Calculations on Cd₆S₅Se (space group No. 160) (pressure: 2 GPa) with Stillinger-Weber (force field) yield a cell volume per atom of 24.5 Å³ per atom. Calculations on SrGaAlTe₄ (space group No. 125) with DFT-PBEsol yield a cell volume per atom of 31.7 Å³ per atom. With DFT-PBEsol, we obtain for Ti₂TaMoC₃ (space group No. 2) ((010) in-plane biaxial strain of -1%) a cell volume per atom of 11.4 Å³ per atom. Calculations on La6Ge2RuS14 (space group P3) with DFT-r2SCAN yield a cell volume per atom of 23.5 Å³ per atom. With DFT-PBEsol, we obtain for Zr₄CoGa (space group No. 124) a cell volume per atom of 18.8 Å³ per atom. Calculations on AuCuZnAl (space group No. 216) with DFT (LDA) yield a cell volume per atom of 13.8 Å³ per atom. With DFT-r2SCAN, we obtain for In2BiP (space group P-4m2) a cell volume per atom of 31.6 Å³ per atom. Calculations on Tm₃Cu₄Si₄ (space group No. 71) with DFT-r2SCAN yield a cell volume per atom of 16.1 Å³ per atom. Calculations on Ba₂Au₃Ge (space group No. 25) with BEEF-vdW yield a cell volume per atom of 29.4 Å³ per atom. With DFT-r2SCAN, we obtain for La₃Pd₂Cu (space group No. 123) a cell volume per atom of 24.6 Å³ per atom. With rev-vdW-DF2, we obtain for VSn₂PtTe₈ (space group No. 164) a cell volume per atom of 28.6 Å³ per atom. With DFT-r2SCAN, we obtain for In₃SiCP₂N (space group No. 6) a cell volume per atom of 18.3 Å³ per atom. With r2SCAN+D3(BJ), we obtain for Ag₂RhCl₆ (space group No. 148) a cell volume per atom of 22.3 Å³ per atom. Calculations on YCoAl2 (space group Cmcm) (+1.5% uniaxial strain along [100]) with DFT-PBEsol yield a cell volume per atom of 17.2 Å³ per atom. With DFT-PBEsol, we obtain for ordered Zr₀.₅Ti₀.₅WC₂ (space group No. 12) a cell volume per atom of 10.7 Å³ per atom. With r2SCAN+rVV10, we obtain for Zn₃HfS₅ (space group No. 51) a cell volume per atom of 20.1 Å³ per atom.